First-principles data

[DFT (r2SCAN)] Ho2Pt9Ge3 (space group C2/c) (remark: 4f levels left out): energy above hull = 22 meV/atom, states at Fermi level = 0.32 per eV per atom, unenhanced Sommerfeld coefficient = 10.6 mJ/(mol K²), density = 16.41 g/cm³, formation energy with spin-orbit coupling = -0.809 eV/atom
[DFT (r2SCAN)] lithium nickel hydride (LiNiH3) (space group Pm-3m): energy above hull = 0.0 meV/atom, cohesive energy = 2.93 eV/atom, states at Fermi level = 0.14 per eV per atom, unenhanced Sommerfeld coefficient = 1.65 mJ/(mol K²), density = 3.43 g/cm³
[DFT (r2SCAN)] magnesium rhodium silicide (Mg2RhSi3) (space group P63/mmc): energy above hull = 124 meV/atom, cohesive energy = 4.11 eV/atom, states at Fermi level = 0.22 per eV per atom, unenhanced Sommerfeld coefficient = 3.06 mJ/(mol K²), density = 4.07 g/cm³
[DFT (r2SCAN)] LaMnAl11 (space group C2/m): energy above hull = 16 meV/atom, cohesive energy = 3.80 eV/atom, states at Fermi level = 0.41 per eV per atom, unenhanced Sommerfeld coefficient = 12.5 mJ/(mol K²), density = 3.64 g/cm³
[r2SCAN+rVV10] La3As2S (space group Immm): energy above hull = 0.0 meV/atom, cohesive energy = 5.73 eV/atom, states at Fermi level = 0.30 per eV per atom, unenhanced Sommerfeld coefficient = 4.26 mJ/(mol K²), density = 5.91 g/cm³
[DFT (r2SCAN)] Sc3BSb (space group Pm-3m): energy above hull = 59 meV/atom, cohesive energy = 4.92 eV/atom, states at Fermi level = 0.51 per eV per atom, unenhanced Sommerfeld coefficient = 6.00 mJ/(mol K²), density = 4.48 g/cm³, formation energy with spin-orbit coupling = -0.750 eV/atom
[DFT (r2SCAN)] La4Ni3Au (space group Pmm2): energy above hull = 22 meV/atom, cohesive energy = 4.54 eV/atom, states at Fermi level = 0.80 per eV per atom, unenhanced Sommerfeld coefficient = 15.12 mJ/(mol K²), density = 8.02 g/cm³, formation energy with spin-orbit coupling = -0.414 eV/atom
[DFT (r2SCAN)] Mn-Cu-Au-Ga compound MnCuAuGa (space group F-43m): energy above hull = 77 meV/atom, cohesive energy = 3.51 eV/atom, states at Fermi level = 0.33 per eV per atom, unenhanced Sommerfeld coefficient = 3.16 mJ/(mol K²), density = 10.82 g/cm³, formation energy with spin-orbit coupling = -0.176 eV/atom
[DFT (r2SCAN)] manganese iron carbide (Mn4FeC2) (space group C2): energy above hull = 104 meV/atom, cohesive energy = 4.65 eV/atom, states at Fermi level = 0.50 per eV per atom, unenhanced Sommerfeld coefficient = 8.26 mJ/(mol K²), density = 6.97 g/cm³
[DFT (r2SCAN)] Pt-Pd-Sn compound Pt2PdSn (space group P4/mmm): energy above hull = 0.0 meV/atom, cohesive energy = 5.13 eV/atom, states at Fermi level = 0.20 per eV per atom, unenhanced Sommerfeld coefficient = 1.84 mJ/(mol K²), density = 15.79 g/cm³, formation energy with spin-orbit coupling = -0.417 eV/atom
[DFT (r2SCAN)] Zr-Ru-In compound Zr6RuIn2 (space group P-62m): energy above hull = 47 meV/atom, cohesive energy = 5.39 eV/atom, states at Fermi level = 1.10 per eV per atom, unenhanced Sommerfeld coefficient = 23.31 mJ/(mol K²), density = 7.38 g/cm³
[DFT (r2SCAN)] Sr-Mg-Ag compound SrMg2Ag3 (space group Cmcm): energy above hull = 55 meV/atom, cohesive energy = 2.49 eV/atom, states at Fermi level = 0.43 per eV per atom, unenhanced Sommerfeld coefficient = 6.06 mJ/(mol K²), density = 5.30 g/cm³
[r2SCAN+U] barium iron fluoride (BaFeF6) (space group R-3m): energy above hull = 15 meV/atom, states at Fermi level = 0.52 per eV per atom, unenhanced Sommerfeld coefficient = 9.76 mJ/(mol K²), density = 4.57 g/cm³
[DFT (r2SCAN)] Ba-Mg-Sn compound BaMgSn3 (space group I4mm): energy above hull = 73 meV/atom, cohesive energy = 3.13 eV/atom, states at Fermi level = 0.38 per eV per atom, unenhanced Sommerfeld coefficient = 4.50 mJ/(mol K²), density = 5.53 g/cm³, formation energy with spin-orbit coupling = -0.427 eV/atom
[DFT (r2SCAN)] Y8PtCu2 (space group C2/m): energy above hull = 48 meV/atom, cohesive energy = 4.54 eV/atom, states at Fermi level = 0.75 per eV per atom, unenhanced Sommerfeld coefficient = 19.4 mJ/(mol K²), density = 5.96 g/cm³, formation energy with spin-orbit coupling = -0.312 eV/atom
[DFT (r2SCAN)] yttrium nickel silicide (Y2Ni3Si2) (space group C2/m): energy above hull = 65 meV/atom, cohesive energy = 5.21 eV/atom, states at Fermi level = 0.65 per eV per atom, unenhanced Sommerfeld coefficient = 10.78 mJ/(mol K²), density = 6.05 g/cm³